Calculated properties

Within AM05, PdAg (space group Pmmn) is found to have a volume of the conventional unit cell of 61.97 Å³ and a number of formula units Z of 2.
the titanium hafnium silicide TiHfSi2 (space group Pmmm, No. 47) was studied in LDA, where its volume of the conventional unit cell equals 61.00 Å³ and its number of formula units Z equals 1.
Within r2SCAN, the niobium tin antimonide Nb6SnSb (space group Pm-3, No. 200) is found to have a cell volume of 148.3 Å³ and a number of atoms in the cell of 8.
Within PBEsol, AlNO4 (space group P3221, No. 154) is found to have a cell volume V of 176.8 Å³ and a number of formula units Z of 3.
the titanium tantalum carbide Ti2TaC3 (space group Immm, No. 71) was studied in PET-OMat-S (machine-learned potential), where its unit cell volume (12 atoms) equals 126.7 Å³.
Within r2SCAN, the tantalum zirconium titanium silicide Ta2ZrTiSi2 (space group C2/m, No. 12) is found to have a unit cell volume of 198.7 Å³ and a number of formula units Z of 2.
Within r2SCAN, RbScCr2O8 (space group C2/m) is found to have a unit cell volume (24 atoms) of 409.7 Å³.
Within PBEsol, intermetallic AuCu2 (space group Fd-3m, No. 227) is found to have a unit cell volume (24 atoms) of 317.5 Å³ and a volume per atom of 13.23 Å³.
stannite Cu2MnSnSe4 (space group I-42m) was studied in PET-OMat-S (machine-learned potential), where its unit cell volume equals 386.6 Å³, its number of formula units Z equals 2 and its volume per atom equals 24.16 Å³.
ZrNiAl-type LaPdSn was studied in r2SCAN+rVV10, where its unit cell volume (9 atoms) equals 213.1 Å³.
BaHSeBr (space group P63mc) was studied in r2SCANh, where its conventional cell volume equals 245.6 Å³ and its number of formula units Z equals 2.
Within SOGGA, Al5N3O3 (space group Pmm2) is found to have a cell volume V (Z = 1) of 124.4 Å³.
Within SCAN+rVV10, KH2N (space group P21/m) is found to have a unit-cell volume (8 atoms) of 100.4 Å³.
the magnesium cadmium tungsten oxide MgCdW2O8 (space group P2, No. 3) was studied in PBEsol, where its unit cell volume (12 atoms) equals 141.4 Å³.
intermetallic SrMgCu2Cd2 (space group P-3m1, No. 164) was studied in HSE06, where its conventional cell volume equals 136.5 Å³ and its number of atoms in the cell equals 6.
Within rVV10, W2MoS5Te (space group P3m1) is found to have a volume of the conventional unit cell of 177.7 Å³ and a number of atoms in the cell of 9.